DFT results

| Crystal | Space group | Functional | Result |
|---|---|---|---|
| Hf2HTe | P4/nmm | r²SCAN | unit cell volume 149.8 Å³; number of formula units Z 2; volume per atom 18.72 Å³ |
| CCu3S | Pmmm, #47 | LDA | unit cell volume (Z = 1) 59.00 Å³ |
| AlIn2PSb2 | Imm2, #44 | SG4 | unit cell volume 350.0 Å³; number of formula units Z 2 |
| half-Heusler TiCoAs | F-43m | SCAN | unit cell volume 170.7 Å³; number of formula units Z 4 |
| GeNi2Sc2 | Immm, #71 | HSE03 | unit cell volume 156.7 Å³; number of atoms in the cell 10 |
| CrH5Na4 | P4/nmm, #129 | r²SCAN | unit cell volume (20 atoms) 277.6 Å³ |
| Mg2Zn | P-62m, #189 | MACE-MPA-0 (machine-learned potential) | unit cell volume (Z = 2) 119.3 Å³ |
| ZrHgAs2 | P-4m2 | r²SCAN | unit cell volume (4 atoms) 113.8 Å³; volume per atom 28.46 Å³ |